WVRa2O6 (space group #225) by r2SCAN+U → net moment per formula unit 0.00 μB
PaCsSe3 (space group #62) by r2SCAN+rVV10 → net moment per formula unit 0.00 μB
Os7Hf4As6 (space group #229) by PBE → net moment per formula unit 0.00 μB
NiZrHf (space group #69) by r2SCAN → net moment per formula unit 0.00 μB
CeCsF6 (space group #84) by r2SCAN → net moment per formula unit 1.00 μB
sphalerite-type copper(I) fluoride by vdW-DF-cx → net moment per formula unit 0.00 μB
Mn2Al9 (space group Amm2) by r2SCAN → net moment per formula unit 0.00 μB
Zr2Li6O7 (space group #15) by HSE06 → net moment per formula unit 0.00 μB